Calculated properties

Formula, Space group, Method, Bulk resistivity times mean free path along the axis where the product is largest [×10⁻¹⁶ Ω m²]
orthorhombic palladium diarsenide, Pnnm, r²SCAN, 31.2
tetragonal SrRhPdSn2, I-4m2, r²SCAN, 20.0